Computed values

According to PBEsol+DMFT at 600 K, paramagnetic, Ni4Pd (R-3m) (double counting: following, bands: pbesol, kelvin: 600) has a DMFT bandgap E_g in the PM phase of 0.0 eV.
At the r²SCAN+DMFT at 600 K with a fixed double counting, paramagnetic level, Mn3Co3Ga2 (R3m) (double counting: fixed, bands: r2scan, kelvin: 600) shows a DMFT bandgap E_g in the PM phase of 0.0 eV, a largest long-time local moment (z component, paramagnetic DMFT) of 3.24 μB and a largest DMFT instantaneous local moment m_inst along the spin quantisation axis of 3.48 μB.